Calculated properties

Calculations on the nickel zirconium sulfide Ni$_2$ZrS$_4$ (P3m1) with r2SCAN+rVV10 yield a mean atomic volume of 17.4 A^3/atom.
With r2SCAN, we obtain for La2P3 (R-3m) a mean atomic volume of 23.6 A^3/atom.
With r2SCAN, we obtain for the rubidium palladium fluoride RbPdF$_4$ (C2/c) a mean atomic volume of 16.0 A^3/atom.
Calculations on Hf6HgBiPb (P-6) with PBEsol yield a mean atomic volume of 22.0 A^3/atom.
Calculations on Zr$_4$Hg intermetallic (C2/m) with PBEsol yield a mean atomic volume of 21.8 A^3/atom.
Calculations on VCr$_2$ intermetallic (Fd-3m) with r2SCAN+rVV10 yield a mean atomic volume of 12.2 A^3/atom.
Calculations on the cesium lithium cadmium oxide CsLiCdO$_2$ (P3m1) with optB86b-vdW yield a mean atomic volume of 17.0 A^3/atom.
Calculations on C$_5$H$_{13}$Cl$_3$N$_2$Mg (P2$_1$) with rVV10 yield a mean atomic volume of 11.0 A^3/atom.
Calculations on LiIrGe$_2$O$_6$ (R3) with vdW-DF3-opt1 yield a mean atomic volume of 9.7 A^3/atom.
With PBEsol, we obtain for La2Fe17 (R-3m) (-2% biaxial strain in the (0001) plane) a mean atomic volume of 12.7 A^3/atom.
Calculations on K$_2$AtBr$_5$ (P-1) with r2SCAN+rVV10 yield a mean atomic volume of 37.3 A^3/atom.
Calculations on the lithium calcium bismuth antimonide Li$_3$Ca$_3$Bi$_2$Sb (P-62m) with r2SCAN+rVV10 yield a mean atomic volume of 25.8 A^3/atom.